Simulation summary

NiScPH (space group P-6m2, No. 187) by DFT (PBEsol) -> resistivity ρ at 300 K 25.9 μΩ-cm